* LaMg2Si2 (P4/mmm), partner: Mg(0001), face: (0 0 1): r2SCAN adhesion work on the Mg(0001) surface (r2SCAN meta-GGA) 1.67 J m-2, wetting ratio with the magnesium (0001) surface calculated using the r²SCAN meta-GGA 1.36